First-principles data

With r2SCAN, we obtain for FeMn2 [I4/mmm, tetragonal] a unit-cell volume of 77.94 Å³ and a number of formula units Z of 2.